First-principles data

At the DFT-r2SCAN level, monoclinic CuS2Sm in P2_1/c, No. 14 shows a n(Sm 5d) per atom summed over filled states of 1.9, a n(Cu 3d) per atom summed over filled states of 9.7, a centroid of the occupied Cu 3d PDOS (E_VBM = 0) of -2.09 eV, a n(S 3p) per atom summed over filled states of 4.8 and a centroid of the occupied S 3p PDOS (E_VBM = 0) of -3.30 eV.
According to r2SCAN+rVV10 shifted to the HSE06 gap, monoclinic At2BrGd in C2/m, No. 12 has a n_∞ of 2.06, an ε_∞ of 4.25, a n at 589 nm of 2.15, a birefringence in the long-wavelength limit of 0.093, an optical anisotropy Δn (589 nm) of 0.115 and a constringence of 17.
According to DFT-r2SCAN, the 99Ru Mössbauer spectrum of rhombohedral F12Rb6Ru in R-3, No. 148 has a Ru Mössbauer shift δ (w.r.t. Ru metal) of 0.08 mm/s, a nuclear quadrupole coupling constant of ruthenium of 0.04 mm/s, a principal component of the electric field gradient at the ruthenium site of 0.51 ×10²¹ V/m² and an asymmetry parameter of the electric field gradient at Ru of 0.00.
At the DFT-PBEsol level, a V_Au^{0} center in cubic AuIn2Na3 in Fd-3m, No. 227 (simulation box of 24 atoms) shows a near-Fermi-level density of states (DOS, window half-width ≈ 0.4 eV) of 0.359 states/eV per atom.